{"compound": "titanium zinc antimonide TiZn2Sb", "space_group": "No. 119", "method": "PBEsol+DMFT", "Sommerfeld coefficient [mJ/(mol K²)]": 5.544}
{"compound": "AuNiAgIn", "space_group": "F222", "method": "PBEsol+DMFT", "Sommerfeld coefficient [mJ/(mol K²)]": 5.920}
{"compound": "hexagonal Ti5Si3", "method": "a learned potential, harmonic, on a structure that the potential relaxed and DFT didn't", "MLIP ratio of the top to the bottom of the first phonon gap (1 if gapless)": 1, "vibrational zero-point energy calculated with a machine learning force field [meV atom⁻¹]": 49.8, "MLIP vibrational entropy S_vib at 298 K [J/(mol K)]": 176.0, "experiment": "standard entropy 217.99 J/(mol K) (298 K)"}
{"compound": "palladium gold selenide Pd8Au2Se", "space_group": "No. 44", "method": "DFT-r2SCAN", "hull distance [meV atom⁻¹]": 42, "cohesive energy E_c [eV per atom]": 3.91, "total density of states (TDOS) at E_F [per eV per atom]": 0.46, "unrenormalized Sommerfeld coefficient γ_0 [mJ/(mol K²)]": 12.0, "ρ_calc [g/cc]": 12.36, "formation energy with SOC [eV per atom]": -0.079}